| Crystal | Symmetry | Theory | Maximum phonon wavenumber [1/cm] | Frequency of the uppermost LO branch as q → 0 [1/cm] | ⟨ω$_{ph}$⟩ [1/cm] | Debye temperature from the mean lattice vibrational frequency [K] | Largest gap in the phonon spectrum [1/cm] | Zero-point energy [meV atom⁻¹] |
|---|---|---|---|---|---|---|---|---|
| SnBeAsP | #24 | DFT (r2SCAN) | 559 | 559 | 270 | 518 | 114 | 50.2 |